Calculated properties

film of ScGe(111) [Cmcm] on CrSi₂(101̄0) [P6₂22]; r2SCAN+rVV10; closest atomic contact across the interface 2.38 Å
orthorhombic CaPtAl₄ (space group No. 63); r2SCAN; wavelength of the reflectance dip 500 nm; reflectance at the local minimum of the reflection spectrum 56 %
rhombohedral Ti₂RhN (space group No. 166); r2SCAN; ε2 at 0.5 eV excluding the intraband (Drude) term 69; ε2 at 0.75 eV excluding the intraband (Drude) term 70; ε2 at 1 eV excluding the intraband (Drude) term 46; ε2 at 1.25 eV excluding the intraband (Drude) term 34; ε2 at 1.5 eV excluding the intraband (Drude) term 28; ε2 at 2 eV excluding the intraband (Drude) term 21
CsCl-type YRh, (111) surface plane, outermost layer a half-occupied layer of Rh, subsurface Y; r2SCAN; direction-averaged surface stress (tensile positive) 2.2 N/m